DFT results

Calculations on phosphorus substituting for silicon (P_{Si}) in zircon-type hafnium silicate with PBE0 yield a (+1/-1) CTL above the VBM of 6.12 eV.

With HSE06, we obtain for MgGa2SnN4 [Pmm2, #25] (lattice fixed to that of MgSc2SnN4) a calculated energy gap of 1.14 eV.

With r2SCAN + SOC, we obtain for free carriers (electrons) in DyAsS [Pnma, #62] (remark: The undoped crystal's own electrons and holes change the coefficient by 10 μV/K or more up to 10¹⁹ per cm³ at 300 K, up to 10²⁰ at 600 K and up to 10²⁰ at 900 K, and the second set's often at heavier doping and lower temperature too. Those values hang on the gap, and on giving electrons and holes the same relaxation time. r2SCAN usually makes a gap too narrow. In the DFT code and without spin-orbit coupling, HSE06 gives these bands a gap of 0.03 eV) a maximum PF/τ at 300 K of 45 ×10¹⁰ W/(m K² s), a maximum PF/τ at 600 K of 75 ×10¹⁰ W/(m K² s) and a maximum PF/τ at 900 K of 100 ×10¹⁰ W/(m K² s).

Calculations on AuSiP [R3m, #160] with r2SCAN yield an electron occupation of the 5d subshell per gold atom of 9.7, an occupied Au 5d band center relative to the valence band maximum of -2.90 eV, an electron occupation of the 3p subshell per silicon atom of 2.6, an occupied Si 3p band center relative to the valence band maximum of -3.81 eV, an electron occupation of the 3p subshell per phosphorus atom of 3.7 and an occupied P 3p band center relative to the valence band maximum of -3.55 eV.

With HSE06, we obtain for Ag2ZnF5(0 0 1) [Cc, #9] (outermost layer F, subsurface Ag, from the bulk band edges) a surface electron affinity χ of 7.43 eV.

With r2SCAN, we obtain for Rb2Zn3O4 [C2/c] a band gap pressure coefficient of 46.2 meV/GPa, a calculated ∂Eg/∂(ln V) of -2.93 eV, a calculated direct-gap volume deformation potential aV of -2.93 eV and a modulus of hydrostatic compression of 63.4 GPa.

Calculations on Ba2NiO4 [I4/mmm, #139] with r2SCAN+U yield an average atomic basin volume of barium from Bader analysis of 22.5 Å^3, an average atomic basin volume of nickel from Bader analysis of 7.4 Å^3 and an average atomic basin volume of oxygen from Bader analysis of 12.8 Å^3.

Calculations on Cu3NbTe2S2 [Cmm2, #35] with r2SCAN yield an E_above_hull of 15 meV/atom, a cohesive energy (E_coh) of 4.11 eV per atom, a D_calc of 5.33 g/cm3 and an E_form (SOC) of -0.531 eV per atom.

With r2SCAN+D3(BJ), we obtain for In3B3N4P2 [Amm2, #38] a mean density of states in a window of roughly ±0.4 eV centred on EF of 0.166 states/eV per atom.

With r2SCAN, we obtain for CePr3N4 [Cmmm, #65] a Ce local moment (Pr 4f moments not included) of 0.42 μB.

With r2SCAN, we obtain for Pb2CuBS4 [I-4, #82] a heat of formation of -0.44 eV per atom.

With r2SCAN, we obtain for CaAs3 [P-1, #2] a mean Bader charge on calcium atoms of 1.44 e and a mean Bader charge on arsenic atoms of -0.48 e.